[isotropic Eliashberg theory in r²SCAN] YZr3N4 in Pm-3m: superconducting temperature by isotropic Eliashberg theory = 8.6 K
[isotropic Eliashberg theory in PBEsol] As2Nb3Te2 in P-3m1, #164: superconducting temperature by isotropic Eliashberg theory = 3.0 K
[isotropic Eliashberg theory in r²SCAN] N8Sc3Zr5 in R-3m, #166: superconducting temperature by isotropic Eliashberg theory = 7.1 K
[isotropic Eliashberg theory in r²SCAN] ThSi2-type BaGe2, spin-orbit: if heavy: superconducting temperature by isotropic Eliashberg theory = 4.9 K
[isotropic Eliashberg theory in r²SCAN] NdSi2Zn2 in I4/mmm, #139: superconducting temperature by isotropic Eliashberg theory = 1.0 K